Q: What does a learned potential, which relaxed it where DFT didn't give for Na6Mn5Te8 (C2)?
A: The volume from machine-learning force field relaxation without DFT refinement is 31.09 Å^3/atom, the formation energy E_f from a purely MLIP-based relaxation is -0.792 eV/atom and the E_hull (ML potential only, no DFT relaxation) is 53 meV per atom.

Q: What does the learned potential PET-MAD, at its own relaxed structure and not DFT's give for Cs2Mo3Se7 (P321)?
A: The volume from machine-learning force field relaxation without DFT refinement is 31.74 Å^3/atom, the formation energy E_f from a purely MLIP-based relaxation is -0.885 eV/atom and the E_hull (ML potential only, no DFT relaxation) is 45 meV per atom.

Q: What does a learned potential, which relaxed it where DFT didn't give for rhombohedral Mo₂CuBe₃ (R3̄m)?
A: The volume from machine-learning force field relaxation without DFT refinement is 10.87 Å^3/atom, the formation energy E_f from a purely MLIP-based relaxation is -0.174 eV/atom and the E_hull (ML potential only, no DFT relaxation) is 47 meV per atom.

Q: What does a learned potential, which relaxed it where DFT didn't give for SrTeIF (P4/nmm)?
A: The volume from machine-learning force field relaxation without DFT refinement is 29.77 Å^3/atom, the formation energy E_f from a purely MLIP-based relaxation is -2.298 eV/atom and the E_hull (ML potential only, no DFT relaxation) is 73 meV per atom.

Task: estimate the a learned potential, which relaxed it where DFT didn't result for orthorhombic Mo₂BH (Cmcm).
Answer: volume from machine-learning force field relaxation without DFT refinement 9.53 Å^3/atom, formation energy E_f from a purely MLIP-based relaxation -0.190 eV/atom and E_hull (ML potential only, no DFT relaxation) 58 meV per atom

Q: What does a learned potential, which relaxed it where DFT didn't give for trigonal Li₃RhAl₂ (P3̄m1)?
A: The volume from machine-learning force field relaxation without DFT refinement is 14.28 Å^3/atom, the formation energy E_f from a purely MLIP-based relaxation is -0.431 eV/atom and the E_hull (ML potential only, no DFT relaxation) is 47 meV per atom.

Task: estimate the a learned potential, which relaxed it where DFT didn't result for hexagonal Sc₂Zr₃Ge₃B (P6₃/mcm).
Answer: volume from machine-learning force field relaxation without DFT refinement 17.62 Å^3/atom, formation energy E_f from a purely MLIP-based relaxation -0.892 eV/atom and E_hull (ML potential only, no DFT relaxation) 32 meV per atom

Q: What does a learned potential, which relaxed it where DFT didn't give for hexagonal ZrRh₆Be₄ (P6̄m2)?
A: The volume from machine-learning force field relaxation without DFT refinement is 12.31 Å^3/atom, the formation energy E_f from a purely MLIP-based relaxation is -0.450 eV/atom and the E_hull (ML potential only, no DFT relaxation) is 228 meV per atom.